Crystal; Symmetry; Case; Method; Result
Hf3NSi; Cmcm; -; r2SCAN meta-GGA; "imaginary part of the interband dielectric function at 0.5 eV 49; imaginary part of the interband dielectric function at 0.75 eV 34; imaginary part of the interband dielectric function at 1 eV 30; imaginary part of the interband dielectric function at 1.25 eV 26; imaginary part of the interband dielectric function at 1.5 eV 22; imaginary part of the interband dielectric function at 2 eV 17"
Mn11Pd21; P4/mmm; at 300 K; r2SCAN meta-GGA; "third-order force as a percentage of the second-order force for classical thermal displacements 19; 4ph percentage of the scattering rate of heat-carrying modes 7"
BaFe2O5Y; Pmma; -; r2SCAN+U; "effective hole mass parallel to a 3.3 mₑ; hole mass parallel to the c-axis 44 mₑ"
GaIr3Y4; Pmm2; -; r2SCAN meta-GGA; "CIELAB lightness 80; redness (a*) 0.00; CIELAB yellow-blue coordinate b* 2; colour coordinate C* (CIELAB) 2"
Al2Se5; C2/m; electron carriers; HSE06+SOC; "Seebeck coefficient at room temperature and a carrier concentration of 1e+18 cm⁻³ -449 μV/K; Seebeck coefficient at room temperature and a carrier concentration of 1e+19 cm⁻³ -259 μV/K; Seebeck coefficient at room temperature and a carrier concentration of 1e+20 cm⁻³ -116 μV/K; Seebeck coefficient at room temperature and a carrier concentration of 1e+21 cm⁻³ -17 μV/K"
AuHf3Pt12; P4/mmm; -; r2SCAN meta-GGA; "unscreened free-carrier plasma energy ħω_p 3.77 eV; lowest of the three principal unscreened plasma energies 2.75 eV; total solar absorptance of an opaque surface 42 %; daylight transmittance of a 10 nm film 13 %; width of the hyperbolic frequency range 0.00 eV; mean ε2 over 800–2500 nm (interband only, no Drude term) 30"
HgMg4S5; R3m; lithium replacing mercury, in the growth environment that most promotes this defect; r2SCAN with HSE06 band edges; formation energy ΔE_f with the Fermi level at the center of the bandgap -0.06 eV
F6PuRbTl; P-31c; -; r2SCAN+U; saturation magnetisation μ_0M_s 0.25 T
F-43m ScNiSb(100) on top of P63/mmc SrAgP(10-10); -; -; r2SCAN+rVV10; shortest distance across the interface 2.23 angstrom
calcium monophosphide; P-62m; tin replacing phosphorus (site 1 of 2), site fraction 1/18; r2SCAN meta-GGA; "unit cell dimension a 7.686 angstrom; length of lattice vector c 5.779 angstrom; d_avg (doped site to nearest atom) 2.508 angstrom; volume change per atom 2.249 %"
Y2P4O13; C2221; at 300 K; r2SCAN meta-GGA; "ω at 50% κ_ph accumulation 50 cm⁻¹; ω at 90% κ_ph accumulation 190 cm⁻¹"
F6HfZn; R-3; -; r2SCAN meta-GGA; energy spacing of the two uppermost valence bands 0.00 eV
C15H16N2O5S; P-1; -; r2SCAN+rVV10; "average atomic basin volume of carbon from Bader analysis 8.9 Å3; average atomic basin volume of hydrogen from Bader analysis 6.2 Å3; average atomic basin volume of oxygen from Bader analysis 15.6 Å3; average atomic basin volume of nitrogen from Bader analysis 13.0 Å3; average atomic basin volume of sulfur from Bader analysis 25.4 Å3"
V2O3F; Cmcm; -; r2SCAN+U; "number of electrons in occupied 3d states per V atom 3.0; occupied V 3d band center relative to the valence band maximum -3.09 eV; number of electrons in occupied 2p states per O atom 4.9; occupied O 2p band center relative to the valence band maximum -4.28 eV; number of electrons in occupied 2p states per F atom 5.6; occupied F 2p band center relative to the valence band maximum -6.12 eV"
Mg2N4TaZr; P2/m; -; r2SCAN meta-GGA; "shortest Ta–N bond length 2.14 angstrom; shortest Mg–N bond length 2.21 angstrom; shortest Zr–N bond length 2.22 angstrom"
Ca2BiScO6; P21/c; -; DD-RSH-CAM with spin-orbit coupling; calculated energy by which the lowest direct gap exceeds the band gap with the DD-RSH-CAM functional 0.19 eV